Calculated properties

According to r2SCAN meta-GGA, CuMnSe4Sn (#74) has a total magnetic moment per formula unit of 3.95 μB. According to DFT (PBEsol), Fe2Pt2V (#12) (remark: doubtful) has a total magnetic moment per formula unit of 4.50 μB. According to DFT (PBE), KMgNaTe2 (#12) has a total magnetic moment per formula unit of 0.00 μB. At the r2SCAN meta-GGA level, Al31GaN32 (#215) shows a total magnetic moment per formula unit of 0.00 μB. At the r2SCAN+rVV10 level, As12Ba4Ga6Te (#217) shows a total magnetic moment per formula unit of 0.00 μB. According to r2SCAN+rVV10, Sc2BrCl3 (C2/m) has a total magnetic moment per formula unit of 0.00 μB. At the r2SCAN meta-GGA level, InLa12Si5 (#71) shows a total magnetic moment per formula unit of 1.37 μB. At the DFT (PBE) level, Al3PdW6 (#123) shows a total magnetic moment per formula unit of 0.00 μB. At the r2SCAN+rVV10 level, ZrI2 (zirconium diiodide) (#160) shows a total magnetic moment per formula unit of 0.00 μB. According to r2SCAN meta-GGA, GeO5PbTi (#39) has a total magnetic moment per formula unit of 0.00 μB. At the r2SCAN+rVV10 level, In2Se4Sr (#97) shows a total magnetic moment per formula unit of 0.00 μB. At the vdW-DF3-opt2 level, AgAuIr2O4 (#166) shows a total magnetic moment per formula unit of 0.00 μB. According to r2SCAN meta-GGA, CZr3 (#166) has a total magnetic moment per formula unit of 0.00 μB. According to DFT-LDA, Co4Ir3 (#71) (remark: other calculations of this phase find no net moment) has a total magnetic moment per formula unit of 2.76 μB. According to r2SCAN+U, F6MgMnV (#102) has a total magnetic moment per formula unit of 2.00 μB. According to HSE06 hybrid DFT, PtNi7 (P-6m2) (remark: doubtful: the cells may be in different spin or electronic states, so their differences needn't come from the stated change; another spin order may be lower) has a total magnetic moment per formula unit of 6.31 μB. At the DFT (PBEsol) level, Zr2VRu3Si3 (Amm2) (remark: another spin order may be lower) shows a total magnetic moment per formula unit of 0.85 μB. According to PBEsol+SOC, BaFe2N4O14 (#15) (remark: another spin order may be lower) has a total magnetic moment per formula unit of 6.52 μB. According to r2SCAN+rVV10, HgSn8 (#166) has a total magnetic moment per formula unit of 0.00 μB. At the r2SCAN+D4 level, IrBi3 (Pnma) shows a total magnetic moment per formula unit of 0.00 μB. At the PBE+U level, Ca3GdNiO6 (#167) (remark: another spin order may be lower) shows a total magnetic moment per formula unit of 8.00 μB. At the r2SCAN+U level, CrFeO6Se (#149) shows a total magnetic moment per formula unit of 2.00 μB. At the r2SCAN meta-GGA level, Pd2NiGa (Fm-3m) shows a total magnetic moment per formula unit of 0.00 μB. According to HSE12, Mo2Co3Pt2Ni (I-4m2) (remark: another spin order may be lower) has a total magnetic moment per formula unit of 5.02 μB.